Simulation summary

When TiTaOs2 [Fm-3m, #225] is calculated with DFT-PBE, the total magnetic moment is 0.00 μB/formula unit.
We ran r²SCAN+rVV10 on CaZn2O3 [Imm2] and found that its total magnetic moment is 0.00 μB/formula unit.